r2SCAN gives BaCu2(AsO4)2 [P2_1/c, No. 14] a unit-cell volume of 363.7 Å³, a number of atoms in the cell of 26 and a volume per atom of 13.99 Å³.